Compound	Symmetry	Method	Result
Rb2ScAgCl6	Fm-3m	CHGNet 0.3.0 (machine-learned potential)	unit cell volume (Z = 4) 1157 Å³
KLiCu2Te2	P-3m1	GGA-PBE	unit cell volume (6 atoms) 143.0 Å³; volume per atom 23.84 Å³
In3Na5O4	Pm	SevenNet-l3i5 (machine-learned potential)	unit cell volume 247.3 Å³; number of formula units Z 1
Ti2Ta2C3	C2/m	PET-OMat-S (machine-learned potential)	unit cell volume (Z = 2) 170.6 Å³; volume per atom 12.18 Å³
Hf3Al2B4	R32	PET-OMat-S (machine-learned potential)	unit cell volume (hexagonal axes) 338.2 Å³; number of atoms in the cell 27
coesite (SiO2)	C2/c	PBE+D3	unit cell volume (48 atoms) 555.8 Å³; volume per atom 11.58 Å³
6H-SrIrO3	-	r2SCAN meta-GGA	unit cell volume 762.0 Å³; number of formula units Z 12; volume per atom 12.70 Å³
Pd4Pt4Ag	I4/mmm	EAM (force field)	unit cell volume (18 atoms) 267.9 Å³
chalcopyrite CdSnAs2	I-42d	GGA-PBEsol	unit cell volume (Z = 4) 447.0 Å³
Ga4GeSb2Te	I-42m	PET-MAD-S 1.6 (machine-learned potential)	unit cell volume (16 atoms) 443.3 Å³
Pb2SeCl2	P-3m1	r2SCAN+rVV10	unit cell volume (5 atoms) 146.9 Å³
Y3Ir6P5	Pmmn	r2SCAN meta-GGA	unit cell volume 457.5 Å³; number of atoms in the cell 28